First-principles data

cadmium scandium indium oxide Cd2Sc3InO8 (space group R-3m)
functional: SevenNet-0 (machine-learned potential)
unit cell volume (hexagonal axes, 42 atoms): 576.0 Å³

RuCuAl12 (space group Amm2)
functional: GGA-PBEsol
unit cell volume (28 atoms): 437.3 Å³
volume per atom: 15.62 Å³

YScCu2Ga2 (space group P-3m1)
functional: vdW-DF-cx
unit cell volume (Z = 1): 105.4 Å³

Ba3ZrHf2O9 (space group P4/mmm)
functional: r2SCAN meta-GGA
unit cell volume (15 atoms): 220.1 Å³

strontium zinc telluride SrZn3Te4 (space group I-42m)
functional: HSE06 hybrid DFT
unit cell volume (Z = 2): 542.2 Å³
volume per atom: 33.89 Å³

BeSO4 (space group I-4)
functional: HSE06 hybrid DFT
unit cell volume: 144.4 Å³
number of formula units Z: 2

Al3BAs3Sb (space group P3m1)
functional: OFR2
unit cell volume (8 atoms): 176.1 Å³

tetragonal SrTiO3 (space group I4/mcm)
functional: GGA-PBE
unit cell volume (Z = 4): 246.1 Å³

indium gallium aluminum arsenide In3GaAl2As6 (space group P3m1)
functional: GGA-PBEsol
unit cell volume: 305.2 Å³
number of atoms in the cell: 12

magnesium zirconium nitride MgZrN2 (space group R-3m)
functional: GGA-PBEsol
unit cell volume (hexagonal axes): 135.7 Å³
number of formula units Z: 3

1T-tin(IV) sulfide
functional: DFT-LDA
unit cell volume (3 atoms): 65.16 Å³

zirconium silicide Zr5Si4 (space group R-3m)
functional: r2SCAN meta-GGA
unit cell volume (hexagonal axes, Z = 3): 547.8 Å³

potassium rhodium arsenide KRh4As12 (space group Im-3)
functional: r²SCAN+rVV10
unit cell volume (34 atoms): 624.2 Å³

cesium potassium neptunium oxide CsKNp2O7 (space group P4/mmm)
functional: r²SCAN+U
unit cell volume: 192.7 Å³
number of formula units Z: 1

SrNa2SiO4 (space group I-42m)
functional: SevenNet-l3i5 (machine-learned potential)
unit cell volume (16 atoms): 216.5 Å³

cesium gold oxide CsAuO2 (space group C2/m)
functional: PBEsol+D3(BJ)
remark: doubtful: it relaxed to a cell whose proportions differ from the given one's by over 8%
unit cell volume: 151.4 Å³
number of formula units Z: 2

wurtzite GaAs (space group P63mc)
functional: GFN1-xTB (tight binding)
unit cell volume: 96.27 Å³
number of formula units Z: 2

Nb5TaAs3P3 (space group Cm)
functional: GGA-PBEsol
unit cell volume: 391.6 Å³
number of formula units Z: 2
volume per atom: 16.32 Å³

titanium vanadium nitride Ti3V2N5 (space group Immm)
functional: GFN1-xTB (tight binding)
unit cell volume: 166.8 Å³
number of atoms in the cell: 20

Y4BaGe3Si2O17 (space group P21/m)
functional: HSE06 hybrid DFT
unit cell volume (Z = 2): 757.6 Å³
volume per atom: 14.03 Å³

BaCd2Sb (space group P4mm)
functional: r²SCAN+D3(BJ)
unit cell volume: 128.9 Å³
number of atoms in the cell: 4

Cs2NaMoF6 (space group Fm-3m)
functional: r²SCANh
unit cell volume (Z = 4): 686.4 Å³

intermetallic BaPt3Ag2 (space group P6/mmm)
functional: MACE-MPA-0 (machine-learned potential)
unit cell volume: 124.6 Å³
number of formula units Z: 1

barium manganese sulfide Ba3MnS5 (space group P63/m)
functional: r²SCAN+rVV10
unit cell volume (18 atoms): 451.4 Å³
volume per atom: 25.08 Å³